Computed values

## InMg2NaSe4 [I-42m]
r²SCAN+D3(BJ) results
remark: doubtful: it includes the strain energy of another functional's geometry
formation energy: -1.21 eV/atom

## RhSeSO8 [Cm]
r²SCAN+D3(BJ) results
remark: doubtful: it relaxed to a cell whose proportions differ from the given one's by over 8%
formation energy: -0.85 eV/atom

## Ga2PbSb2O7 [R32]
DFT-r2SCAN results
formation energy: -1.62 eV/atom

## ordered MgSe0.5Te0.5 [P4/mmm]
DFT-r2SCAN results
formation energy: -1.16 eV/atom

## Sc6S5 [C2/m]
DFT-r2SCAN results
formation energy: -1.93 eV/atom

## TaFrTeO6 [P312]
DFT-r2SCAN results
formation energy: -2.04 eV/atom

## InCo2Mg6 [Immm]
DFT-r2SCAN results
formation energy: 0.05 eV/atom

## InSe3 [P1]
r²SCAN+rVV10 results
formation energy: -0.36 eV/atom